Co4 Fe3 Ni5 (space group #25); DFT (PBEsol); unit cell volume (Z = 1) 126.7 Å³
Cs1 Mg1 Na1 Se2 (space group #115); PET-OMat-S+D3(BJ) (machine-learned potential); volume of the unit cell (Z = 1) 158.1 Å³
Cu2 La1 Si2 (space group #139); PET-OMAD-S (machine-learned potential); unit-cell volume 165.2 Å³; number of formula units Z 2
Ca2 N8 Si5 (space group #9); r2SCAN+rVV10; unit-cell volume (Z = 4) 716.4 Å³
B6 Gd2 Ru1 (space group #55); r2SCAN meta-GGA; cell volume V 393.8 Å³; number of formula units Z 4
K3CaIrO6 (space group R-3c); r2SCAN meta-GGA; volume of the conventional unit cell (hexagonal axes, Z = 6) 1061 Å³
As2 In3 N1 (space group #156); r2SCAN+D3(BJ)+SOC; volume of the unit cell 281.6 Å³; number of formula units Z 2
AlBAs2 (space group P-6m2); PBE+D3(BJ); unit cell volume (16 atoms) 284.2 Å³; volume per atom 17.76 Å³
C3 Ge1 Si3 Sn5 (space group #157); optPBE-vdW; unit cell volume 257.1 Å³; number of formula units Z 1
CuMoO4 (space group P21/m); r2SCAN+rVV10; unit cell volume 153.2 Å³; number of formula units Z 2; volume per atom 12.77 Å³
Pd8 Zr1 (space group #139); EAM (force field); unit-cell volume 283.1 Å³; number of atoms in the cell 18
GdRh3Se (space group Pm-3m); r2SCAN meta-GGA; unit-cell volume (Z = 1) 96.70 Å³; volume per atom 19.34 Å³
S1 Zr2 (space group #194); PET-OMAD-S (machine-learned potential); volume of the conventional unit cell 118.2 Å³; number of formula units Z 2
Ag1 Pd1 (space group #59); mBEEF; unit cell volume (Z = 2) 64.09 Å³
FeCo6Pd (space group Pmm2); MACE-MPA-0 (machine-learned potential); volume of the unit cell 93.98 Å³; number of atoms in the cell 8
Cd4 Co2 Ir9 Ta3 (space group #65); r2SCAN meta-GGA; unit cell volume (36 atoms) 558.0 Å³
K2ZnZrO4 (space group F-43m); DFT (PBE); unit cell volume 717.6 Å³; number of atoms in the cell 32
Ge2 Sn1 (space group #74); DFT (PBEsol); volume of the unit cell (12 atoms) 318.7 Å³
Br1 Cs1 I1 K1 (space group #160); DFT (PBEsol); unit cell volume (hexagonal axes) 535.2 Å³; number of atoms in the cell 12
strontium aluminate (SrAl2O4) (space group #4); DFT (PBEsol); cell volume V (Z = 4) 382.2 Å³
chalcopyrite ZnGeAs2 (space group I-42d); PBE+D3; cell volume V (16 atoms) 360.5 Å³
ZrSe3 (space group P21/m); r2SCAN+rVV10; cell volume V 193.0 Å³; number of formula units Z 2; volume per atom 24.13 Å³
Cr1 Cu2 Se4 (space group #121); rev-vdW-DF2; unit cell volume (14 atoms) 305.2 Å³
Sc10Se19 (space group P42/n); r2SCANh; unit-cell volume (Z = 2) 1194 Å³